A Nd-on-Ba substitution (Nd_Ba) in orthorhombic Ba3SnTeS4 (Cmcm) (Wyckoff position 4c at (0, 0.05, 0.25)) was studied in r²SCAN+rVV10 with HSE06 band edges (remark: 4f levels left out), where its trap level Et − Ev (+/-) equals 1.67 eV and its trap depth Ec − Et (+/-) equals 1.09 eV. A Sn-on-Ga substitution (Sn_Ga) in rhombohedral GaF3 (R-3c) was studied in hybrid DFT (HSE06), where its trap level Et − Ev (+/0) equals 6.48 eV, its trap depth Ec − Et (+/0) equals 1.27 eV, its trap level Et − Ev (0/-) equals 6.55 eV and its trap depth Ec − Et (0/-) equals 1.20 eV. Interstitial Zn in CdZn3O4 (Pmn21) was studied in DD-RSH-CAM (remark: further charges may be stable), where its trap level Et − Ev (2+/+) equals 3.02 eV, its trap depth Ec − Et (2+/+) equals 0.09 eV, its trap level Et − Ev (+/0) equals 3.09 eV and its trap depth Ec − Et (+/0) equals 0.02 eV. An I-on-Te substitution (I_Te) in monoclinic Mg3Te2Se (Cc) (position 4a, x/a = 0.39, y/b = 0.25, z/c = 0.64) was studied in r²SCAN+rVV10 with HSE06 band edges, where its trap level Et − Ev (+/0) equals 3.15 eV and its trap depth Ec − Et (+/0) equals 0.05 eV. Interstitial Ru in 2H-WSe2 (P63/mmc) was studied in DD-RSH-CAM, where its trap level Et − Ev (-/2-) equals 1.44 eV and its trap depth Ec − Et (-/2-) equals 0.08 eV. A Cl-on-F substitution (Cl_F) in monoclinic Sb2F7 (P2_1/m) (crystallographic site 4f, (x, y, z) = (0.09, 0.01, 0.78)) was studied in hybrid DFT (HSE06), where its trap level Et − Ev (2+/0) equals 1.56 eV and its trap depth Ec − Et (2+/0) equals 3.79 eV. Within hybrid DFT (HSE06), the vacancy-vacancy pair (V_Ga–V_O) in beta-Ga2O3 (C2/m) (remark: v_Ga–v_O can rearrange into a lower defect; at or just beyond a band edge in HSE06) is found to have a trap level Et − Ev (-/3-) of 4.18 eV and a trap depth Ec − Et (-/3-) of 0.00 eV. Within DFT (r2SCAN), the Hf-Si pair (Hf_Al–Si_Al) in wurtzite AlN (remark: the host may rearrange around Hf_Al–Si_Al(-2)) is found to have a trap level Et − Ev (-/2-) of 4.86 eV.